Simulation summary

| Formula | Symmetry | Functional | Result |
|---|---|---|---|
| AsS5Cl | P1 | r²SCAN+rVV10 | size of the Cl NMR quadrupolar coupling CQ 50.8 MHz; maximum chlorine nuclear quadrupole resonance (NQR) frequency 25.4 MHz |
| La₂CuPtO₆ | C2/m, No. 12 | r²SCAN+U | size of the Cu NMR quadrupolar coupling CQ 97.4 MHz; maximum copper nuclear quadrupole resonance (NQR) frequency 48.7 MHz |
| BiAlOsO₆ | P312, No. 149 | r2SCAN meta-GGA | size of the Al NMR quadrupolar coupling CQ 0.711 MHz; maximum aluminum nuclear quadrupole resonance (NQR) frequency 0.195 MHz; EFG tensor eigenvalue Vzz for O 6.24 ×10²¹ V/m²; electric field gradient asymmetry η at the oxygen nucleus 0.74; size of the O NMR quadrupolar coupling CQ 3.86 MHz; maximum oxygen nuclear quadrupole resonance (NQR) frequency 1.07 MHz |
| La₂MgZr | P4/mmm, No. 123 | r2SCAN meta-GGA | size of the Mg NMR quadrupolar coupling CQ 0.848 MHz; maximum magnesium nuclear quadrupole resonance (NQR) frequency 0.255 MHz; EFG tensor eigenvalue Vzz for Zr 4.38 ×10²¹ V/m²; electric field gradient asymmetry η at the zirconium nucleus 0.00; size of the Zr NMR quadrupolar coupling CQ 18.6 MHz; maximum zirconium nuclear quadrupole resonance (NQR) frequency 5.59 MHz |